SnHgS<sub>2</sub> (space group #5) by PBEsol => unit-cell volume 189.7 Å³, number of atoms in the cell 8, volume per atom 23.71 Å³
Cs<sub>7</sub>(CN)Br<sub>6</sub> (space group #146) by r2SCAN => unit cell volume (hexagonal axes) 1693 Å³, number of formula units Z 3
HfNbB<sub>4</sub> (space group #47) by PBEsol => volume of the unit cell (6 atoms) 56.36 Å³, volume per atom 9.394 Å³
La<sub>2</sub>Fe<sub>2</sub>Ge<sub>2</sub>N (space group #12) by r2SCAN => unit cell volume 265.7 Å³, number of formula units Z 2, volume per atom 18.98 Å³
rock-salt RbCl (space group Fm-3m) by SevenNet-l3i5 (machine-learned potential) => unit-cell volume (8 atoms) 299.1 Å³
MgIn (space group P4/mmm) by r2SCAN+rVV10 => cell volume (Z = 1) 44.78 Å³, volume per atom 22.39 Å³
W<sub>2</sub>RuPt (space group #65) by r2SCAN => unit cell volume 119.7 Å³, number of formula units Z 2
MnPtPdNi<sub>5</sub> (space group #123) by PET-OMat-S (machine-learned potential) => volume of the conventional unit cell (8 atoms) 98.42 Å³, volume per atom 12.30 Å³
TiS (space group Fm-3m) by SevenNet-0 (machine-learned potential) => unit cell volume (Z = 4) 122.8 Å³
SnGe<sub>2</sub>Si<sub>3</sub>N<sub>8</sub> (space group #9) by PBEsol => volume of the conventional unit cell 675.6 Å³, number of formula units Z 4
CuC2N3 (space group Cmcm) by r2SCAN+rVV10 => unit-cell volume 304.6 Å³, number of formula units Z 4
AlSn<sub>2</sub>PO<sub>6</sub> (space group #163) by r2SCAN+rVV10 => unit cell volume (Z = 2) 266.6 Å³